First-principles data

Formula; Symmetry; System; Functional; Result; expt.
Nb2CSb MAX phase; -; -; hybrid DFT (HSE06); lowest optical phonon at the zone centre (negative if imaginary) 92.04 cm⁻¹; -
monoclinic RuNiP4; P2/m; -; DFT (r2SCAN); "quadrupole coupling size (Ru) 191 MHz; highest NQR line (Ru) 53.1 MHz"; -
monoclinic Na2KPOS3; Cm; external pressure of 1.5 GPa; hybrid DFT (HSE06); volume 21.1 Å³/atom; -
orthorhombic MoNbTaTi; Imm2; -; DFT (r2SCAN); "electrons per atom (filled shells, Mo 4d) 5.4; band centre from the Fermi level (filled shells, Mo 4d) -1.91 eV"; -
Hf3Zn3N; Fd-3m; (110) surface; r2SCAN+rVV10; surface energy 2.34 J/m2; -
Th3P4-type Th3Sb4; -; temp. 300 K; r2SCAN+rVV10; "lattice thermal conductivity 3.2 W/(m K); isotopically pure lattice thermal conductivity 3.2 W/(m K); lattice thermal conductivity in 100 nm grains 2.2 W/(m K); lattice thermal diffusivity 2.3 mm²/s; isochoric heat capacity 1.35 MJ/(m³ K); heat capacity weighted anharmonic linewidth percent of frequency 0.61"; thermal conductivity = 7.48 W/(m K)
monoclinic PtMn2Se6; C2/m; -; r2SCAN+rVV10; "elastic constant (C44) 26.1 GPa; elastic constant (C55) 29.2 GPa; elastic constant (C66) 23.5 GPa; elastic constant (C15) 16.1 GPa; elastic constant (C25) 7.7 GPa; elastic constant (C35) 23.0 GPa"; -
Nb3Mo; Pm-3m; -; DFT (r2SCAN); magnetic moment 0.00 μB/atom; -
trigonal InFeKH6; P312; -; hybrid DFT (HSE06); "calculated least direct gap 3.22 eV; calculated band gap with spin-orbit coupling 3.18 eV"; -
HfAuGa; P-6m2; holes; HSE06+SOC; "Seebeck coefficient at 600 K (doping 1e+18 per cm³) -17 μV/K; Seebeck coefficient at 600 K (doping 1e+19 per cm³) -16 μV/K; Seebeck coefficient at 600 K (doping 1e+20 per cm³) -15 μV/K; Seebeck coefficient at 600 K (doping 1e+21 per cm³) 4 μV/K"; -
Mg2AgGe2; P4/mbm; -; DFT (r2SCAN); "unscreened plasma energy of free electrons 5.46 eV; least unscreened plasma energy over polarisations 4.63 eV; lowest plasmon 2.00 eV; width of clear window above plasmon 0.00 eV; sunlight absorbed by an opaque piece 38 %"; -
orthorhombic AlTlCl4; Pnma; -; r2SCAN+rVV10; "mean Bader basin volume (Tl) 32.7 Å³; mean Bader basin volume (Al) 4.5 Å³; mean Bader basin volume (Cl) 32.9 Å³"; -
orthorhombic Sr2Si; -; -; DFT (r2SCAN); distance to the next valence band 0.00 eV; -
FeNi3P2; Ibam; -; DFT (r2SCAN); "field gradient Vzz (Fe) -1.32 ×10²¹ V/m²; field gradient's asymmetry (Fe) 0.26; field gradient Vzz (P) -4.91 ×10²¹ V/m²; field gradient's asymmetry (P) 0.48"; -
orthorhombic TiS5; Cmcm; 2D sheet, 3L; rVV10; cleavage energy 0.34 J/m2; -
Ti4InC2P; P-6m2; -; DFT (r2SCAN); resistivity at 300 K 22.7 μΩ cm; -